Calculated properties

formula & space group & method & crystal density [g/cm3] & energy relative to competing phases [meV per atom] & cohesive energy per atom [eV atom⁻¹] \\
\hline
Ag$_2$O$_4$Ru & Fd$\bar{3}$m, cubic & r²SCAN & 6.50 & 63 & 3.90 \\